PBEsol+DMFT gives V2WC2Si (P63/mmc) an electronic specific heat coefficient of 11.712 mJ/(mol K²).
PBEsol+DMFT gives the (001) surface plane of HfTiSi (hafnium titanium silicide) (P4/nmm) (14.5 Å slab) an electronic specific heat coefficient of 6.498 mJ/(mol K²).
PBEsol+DMFT predicts that intermetallic Co2AgCuAl6 (P3m1) has an electronic specific heat coefficient of 10.43 mJ/(mol K²).
PBEsol+DMFT gives rutile VO2 (at 2.5 GPa) an electronic specific heat coefficient of 19.020 mJ/(mol K²).